LDA predicts that orthorhombic Sn₂GeSi₅ in Amm2 has a unit cell volume of 364.7 Å³ and a number of formula units Z of 2.
MACE-MPA-0 (machine-learned potential) gives rhombohedral perovskite LaGaO₃ a unit cell volume (hexagonal axes, 30 atoms) of 363.9 Å³.
PBEsol predicts that orthorhombic FeYO₃ has a unit cell volume (Z = 4) of 209.4 Å³ and a volume per atom of 10.47 Å³.
HSE06 gives orthorhombic AgTaNbMo₃ intermetallic in Cmm2 a unit cell volume of 197.5 Å³ and a number of formula units Z of 2.
HSE06 gives chalcopyrite GaLiTe₂ in I4̄2d a unit cell volume of 480.6 Å³ and a number of atoms in the cell of 16.
HSE06 predicts that trigonal AlGaNSb in P3m1 has a unit cell volume (Z = 2) of 141.2 Å³.
PET-OMAD-S (machine-learned potential) predicts that monoclinic Nb₂TiRe intermetallic in P2/m has a unit cell volume (4 atoms) of 64.80 Å³ and a volume per atom of 16.20 Å³.
MACE-MPA-0 (machine-learned potential) gives PbN3Cl in P21/m a unit cell volume (Z = 2) of 192.0 Å³.
r2SCAN gives Li2Mg30Zn8O39 in Pmm2 a unit cell volume of 750.5 Å³ and a number of formula units Z of 1.
SevenNet-0+D3(BJ) (machine-learned potential) predicts that rhombohedral MgBaSe₂O₆ in R3̄ has a unit cell volume (hexagonal axes) of 455.8 Å³, a number of formula units Z of 3 and a volume per atom of 15.19 Å³.
PBE gives orthorhombic iridium chromium oxide IrCrO₄ in Cmmm (remark: not the ground state) a unit cell volume (Z = 2) of 123.6 Å³.
PBEsol gives TlMgInCl6 in P312 a unit cell volume (9 atoms) of 256.9 Å³.
MACE-MPA-0 (machine-learned potential) predicts that orthorhombic rubidium scandium gallium fluoride RbScGaF₇ in Amm2 has a unit cell volume of 281.1 Å³ and a number of atoms in the cell of 20.
r2SCAN predicts that tetragonal lutetium cobalt carbide LuCoC in P4₂/mmc has a unit cell volume of 85.62 Å³ and a number of formula units Z of 2.
PET-MAD-S 1.6 (machine-learned potential) predicts that rock-salt TaC has a unit cell volume (Z = 4) of 88.77 Å³.
PBEsol gives rhombohedral Fe₃Co₄NiGa₂ intermetallic in R3̄m a unit cell volume (hexagonal axes, Z = 3) of 336.0 Å³ and a volume per atom of 11.20 Å³.
PBE predicts that monoclinic Ti₂GeO₆ in C2 has a unit cell volume of 328.3 Å³, a number of atoms in the cell of 18 and a volume per atom of 18.24 Å³.
LDA predicts that Heusler Ru₂AlTi has a unit cell volume (16 atoms) of 214.7 Å³ and a volume per atom of 13.42 Å³.
HSE06 predicts that trigonal calcium yttrium gold germanide CaYAu₂Ge₂ in P3̄m1 has a unit cell volume of 130.1 Å³ and a number of atoms in the cell of 6.
r2SCAN predicts that tetragonal yttrium hafnium germanide YHfGe in I4/mmm has a unit cell volume of 273.5 Å³ and a number of formula units Z of 4.
optB88-vdW gives rhombohedral ordered SnSe₀.₇₅Te₀.₂₅ in R3̄m a unit cell volume (hexagonal axes, 24 atoms) of 723.7 Å³ and a volume per atom of 30.15 Å³.
r2SCAN predicts that triclinic SbPSO₇ in P1 has a unit cell volume of 143.8 Å³, a number of atoms in the cell of 10 and a volume per atom of 14.38 Å³.
r2SCAN+U gives cubic magnesium vanadium oxide MgVO₂ in Fd3̄m a unit cell volume of 619.5 Å³ and a number of atoms in the cell of 64.
TPSS gives cubic ScPdNiIn intermetallic in F4̄3m a unit cell volume of 261.1 Å³, a number of formula units Z of 4 and a volume per atom of 16.32 Å³.
r2SCAN predicts that orthorhombic Zn₂HgSSe₂ in Imm2 has a unit cell volume (Z = 2) of 284.4 Å³.
r2SCAN gives EuMg2N2 in P-3m1 a unit cell volume (5 atoms) of 69.40 Å³.
HSE06 gives tetragonal barium indium gallium sulfide BaInGaS₄ in I4̄ a unit cell volume of 385.3 Å³ and a number of atoms in the cell of 14.
r2SCAN gives Ca3GaAlSi2 in Imm2 a unit cell volume (14 atoms) of 335.4 Å³.
r2SCAN gives hexagonal Pd₆Si₂P in P6̄ a unit cell volume (9 atoms) of 127.9 Å³ and a volume per atom of 14.21 Å³.
r2SCAN predicts that AuInSn in Amm2 has a unit cell volume of 586.6 Å³ and a number of formula units Z of 8.
r2SCAN+rVV10 predicts that anti-ThCr2Si2-type BiLa₂O₂ has a unit cell volume of 233.1 Å³ and a number of formula units Z of 2.
r2SCAN gives EuS in Pm-3m a unit cell volume (Z = 1) of 45.92 Å³.